Computed values

When a film of erbium antimonide (100) on tetragonal germanium dioxide (100) is calculated with r²SCAN+rVV10 with HSE06 band edges (remark: this method failed a lab check: a barrier's change between two metals on one substrate; 4f levels left out), the φ_Bn is 0.06 eV and the φ_Bp is 3.69 eV.